DFT results

When InRhF6 (R-3) is calculated with r²SCAN+U, the density is 5.27 g/cm³ and the energy above competing phases is 19 meV/atom.
When orthorhombic GaTaO4(010) surface (Pna2_1, No. 33) (film thickness 13.9 Å) is calculated with AM05, the calculated smallest direct gap is 3.243 eV.
We ran r²SCAN on tetragonal DyRhIn5(112) surface (P4/mmm, No. 123) (2 In termination above DyRhIn) and found that its tensile surface stress averaged over directions is 1.9 N/m.
We ran r²SCAN on orthorhombic Ti2TcPd5(112) surface (Pmmm, No. 47) and found that its surface energy is 2.0 J/m².
We ran HSE06+D3 on CdZnS2 (Pna21) and found that its formation energy is -0.8 eV per atom.
We ran r²SCAN+rVV10 on Si10As5Te50S35 glass (at.%) (remark: a learned potential made the glass; the alloy has partly unmixed; its conductivities tend to be high) and found that its Cahill-Pohl minimum thermal conductivity at 300 K is 0.25 W/(m K), its Cahill-Pohl minimum thermal conductivity at high temperature is 0.25 W/(m K), its longitudinal speed of sound is 2.20 km/s and its transverse speed of sound is 1.17 km/s.
We ran HSE06 on ZnInON (Pca21) and found that its calculated least direct gap is 1.34 eV and its calculated band gap with spin-orbit coupling is 1.33 eV.
We ran r²SCAN on rhombohedral La2Mn2Cu15 (R-3m, No. 166) and found that its electrons per atom (filled shells, La 5d) is 2.5, its band centre from the Fermi level (filled shells, La 5d) is -2.71 eV, its electrons per atom (filled shells, La 4f) is 0.2, its band centre from the Fermi level (filled shells, La 4f) is -2.40 eV, its electrons per atom (filled shells, Mn 3d) is 5.6 and its band centre from the Fermi level (filled shells, Mn 3d) is -3.50 eV.
We ran r²SCAN on the (102) surface of ZnSiN2 (I-42d) and found that its surface energy is 2.4 J/m².
When BaGaAlTe4 (P4/nbm) is calculated with r²SCAN+rVV10 shifted to the HSE06 gap, the calculated onset above band gap is 0.77 eV, the onset of direct absorption at 10 per μm is 2.83 eV, the direct absorption at 589 nm is 0.42 per μm and the efficiency of an ideal solar cell 0.5 μm thick by direct absorption is 14.1 %.
When trigonal K6OSe2 (P-3m1, No. 164) is calculated with optB88-vdW (remark: doubtful: it includes the strain energy of another functional's geometry), the formation energy is -1.4 eV per atom.
When C24H16Mo3N4O9 (C2) is calculated with r²SCAN+rVV10, the electrons per atom (filled shells, N 2p) is 3.6, the band centre from the valence band top (filled shells, N 2p) is -4.37 eV, the electrons per atom (filled shells, H 1s) is 0.7, the band centre from the valence band top (filled shells, H 1s) is -5.65 eV, the electrons per atom (filled shells, Mo 4d) is 3.4 and the band centre from the valence band top (filled shells, Mo 4d) is -4.20 eV.